Simulation summary

- PuY₂Na₃S₆ (space group C2/m, #12): DFT-r2SCAN net magnetisation 5.00 μB per formula unit
- BeAs (space group F-43m): r²SCAN+rVV10 total magnetic moment per formula unit 0.00 μB
- Cu6TaO8 (space group F222): r²SCAN+U net magnetic moment 1.01 μB/formula unit
- WSrO₄ (space group I4₁/amd, #141): r²SCAN+rVV10 net magnetic moment 0.00 μB per formula unit
- Ag6PbF12 (space group R-3): DFT-r2SCAN magnetic moment 2.00 μB per formula unit
- Ta₃S₄ (space group P6₃/m, #176): r²SCAN+rVV10 total magnetic moment 0.00 μB/formula unit
- CrLi₂O₂F (space group P6₃/mmc, #194): r²SCAN+U total spin moment 0.00 μB per formula unit
- Ga₂Se₂S (space group Imm2, #44): r²SCAN+rVV10 total spin moment per formula unit 0.00 μB
- AlPdCoMn (space group F4̄3m, #216): DFT-r2SCAN total magnetic moment per formula unit 5.05 μB
- FeS (space group C2/c, #15): DFT-r2SCAN net magnetisation 0.00 μB per formula unit
- LaCuGe3 (space group P2/m): DFT-r2SCAN magnetic moment 0.00 μB/formula unit
- SiTe₄ (space group P4̄, #81): r²SCAN+rVV10 magnetic moment per formula unit 0.00 μB
- NiAsO₄ (space group I4₁md, #109): DFT-PBEsol magnetic moment per formula unit 0.99 μB
- VWSSe3 (space group P3m1): PBE+D3(BJ) (remark: another spin order may be lower) net moment per formula unit 0.89 μB
- Cu₃Pt₂Mn (space group Fddd, #70): DFT-r2SCAN magnetic moment 0.00 μB per formula unit
- Fe₃PO₄F₃ (space group R3, #146): DFT-r2SCAN net magnetic moment 0.00 μB per formula unit
- LiScTi2O6 (space group Pmc21): DFT-r2SCAN M_tot per f.u. 0.00 μB
- AcAsTe3S (space group P4/nmm): r²SCAN+rVV10 magnetic moment per formula unit 0.00 μB
- hexagonal VSi₂: r²SCANh total magnetic moment 0.41 μB/formula unit
- Fe₁₂Si₅ (space group R32, #155): LAK (remark: another spin order may be lower) magnetic moment 28.83 μB/formula unit
- In₅Cu₂Zr₄ (space group P2/m, #10): DFT-r2SCAN net magnetic moment 0.00 μB/formula unit
- IrSbTe₄ (space group P1̄, #2): r²SCAN+rVV10 net magnetic moment 0.00 μB per formula unit
- beta-pyrochlore Os₂CsO₆: rev-vdW-DF2 net magnetic moment 0.00 μB/formula unit
- Ni₂Hg₃Te₂Cl₆ (space group P3̄m1, #164): DFT-PBE net moment 0.00 μB/formula unit